{"compound": "SrIrZn3", "space_group": "P4/nmm", "method": "r2SCAN meta-GGA", "resistivity times mean free path along worst axis [×10⁻¹⁶ Ω m²]": 20.7}
{"compound": "VRh", "space_group": "Cmmm", "method": "r2SCAN meta-GGA", "resistivity times mean free path along worst axis [×10⁻¹⁶ Ω m²]": 22.3}
{"compound": "Ba3LaPt2O9", "space_group": "C2/c", "method": "r2SCAN meta-GGA", "resistivity times mean free path along worst axis [×10⁻¹⁶ Ω m²]": 210, "spin polarisation of current [%]": -95}
{"compound": "SrAg3In4", "space_group": "P4/mmm", "method": "r2SCAN meta-GGA", "resistivity times mean free path along worst axis [×10⁻¹⁶ Ω m²]": 24.0}
{"compound": "V2SeS3", "space_group": "Pm", "method": "r²SCAN+rVV10", "resistivity times mean free path along worst axis [×10⁻¹⁶ Ω m²]": 298, "spin polarisation of current [%]": -31}
{"compound": "Zr2Cu2Sn", "space_group": "Cmmm", "method": "r2SCAN meta-GGA", "resistivity times mean free path along worst axis [×10⁻¹⁶ Ω m²]": 17.4}
{"compound": "Ti3ZnIn", "space_group": "C2/m", "method": "r2SCAN meta-GGA", "resistivity times mean free path along worst axis [×10⁻¹⁶ Ω m²]": 63.2}
{"compound": "Ba3In8Ge3", "space_group": "Immm", "method": "r2SCAN meta-GGA", "resistivity times mean free path along worst axis [×10⁻¹⁶ Ω m²]": 31.1}